Formula & Symmetry & Theory & Bulk modulus [GPa] & experimental value \\
\hline
tetragonal spinel CuMn$_2$O$_4$ & - & r2SCAN+U & 161 & CuMn2O4 (Fd-3m): bulk modulus = 198 GPa \\
LaZnGa & P6$_3$/mmc, hexagonal & DFT-r2SCAN & 63 & - \\
NbMoO$_4$ & Cmmm, orthorhombic & r2SCAN+U & 218 & - \\